DFT results

| Crystal | Space group | Theory | Cell volume [Å³] | Number of atoms in the cell | Volume per atom [Å³] |
|---|---|---|---|---|---|
| GaAlB2N4 | Cm, No. 8 | GGA-PBEsol | 132.2 | 16 | 8.262 |